Compound  Space group  Case  Theory  Remark  Result
orthorhombic Al₂NiDy  Cmcm  -  DFT (r2SCAN)  4f moments left out  net magnetic moment 0.00 μB per atom
rhombohedral Ir₃Fe₂  R3̄m  -  DFT (r2SCAN)  -  mean Bader basin volume (Fe) 10.3 Å³; mean Bader basin volume (Ir) 15.7 Å³
tetragonal C₂₀H₈O₆  I4₁md  -  hybrid DFT (HSE06)  -  theoretical least direct gap 2.71 eV; theoretical band gap with spin-orbit coupling 2.68 eV
BaSbS2F  P-1  -  r2SCAN+rVV10  -  hole mass (at 9° from a) 2.7 m_e; hole mass (at 9° from b) 3.8 m_e; hole mass (normal to the ab plane) 26 m_e
La2YGaC  P4/mmm  -  DFT (r2SCAN)  -  mean Bader charge (La) 1.33 e; mean Bader charge (Y) 1.52 e; mean Bader charge (Ga) -2.05 e; mean Bader charge (C) -2.14 e
C22H38N2O6S2  P-1  -  r2SCAN+rVV10 shifted to the HSE06 gap  -  onset of direct absorption at 1 per μm 4.10 eV; theoretical onset above band gap 0.05 eV; onset of direct absorption at 10 per μm 4.10 eV; direct absorption at 589 nm 0.00 per μm; efficiency of an ideal solar cell 0.5 μm thick by direct absorption 0.0 %
Ca2Mg6In3  P-62m  -  DFT (r2SCAN)  -  unscreened plasma energy of free electrons 3.93 eV; least unscreened plasma energy over polarisations 3.29 eV; lowest plasmon 10.88 eV; plasmonic quality −ε1/ε2 at 633 nm 0.65; sunlight absorbed by an opaque piece 30 %; daylight through a 10 nm film 26 %
orthorhombic UBa₂KO₅  Immm  -  r2SCAN+U shifted to the HSE06 gap  -  refractive index at 589 nm (along a) 1.90; refractive index at 589 nm (along b) 1.90; refractive index at 589 nm (along c) 1.98
YSc2GaN4  Cmmm  -2.4% biaxial strain in the (001) plane, other dimensions held  DFT (r2SCAN)  -  mean distance to the nearest neighbour 2.207 Å; shortest distance from Ga to its first shell of neighbours 2.149 Å; longest distance from Ga to its first shell of neighbours 2.227 Å
monoclinic AuBa₅O  C2/c  -  DFT (r2SCAN)  -  net magnetic moment 0.04 μB per atom
rhombohedral YScO₂  R3̄m  -  PBEsol+U  -  volume 15.3 Å³ per atom
Co3Al4  R3m  -  SevenNet-l3i5 (machine-learned potential)  -  formation energy -0.15 eV per atom
Zr₂Se(010) (Pnnm)/Zr₂N₂S(101̄0) (P6₃/mmc) interface  -  -  r2SCAN+rVV10  -  shortest distance across 2.07 Å; interface dipole -0.509 eV
tetragonal Pt₃LaGe  P4mm  -  HISS  -  theoretical band gap 0.00 eV
CrMoF6  R-3  -  r2SCAN+U  -  hole mass (in the ab plane) 18 m_e; hole mass (along c) 7.6 m_e
YMg7  Fm-3m  -  DFT (r2SCAN)  -  reflectance (450 nm) 68 %; reflectance (550 nm) 66 %; reflectance (633 nm) 67 %; reflectance (650 nm) 70 %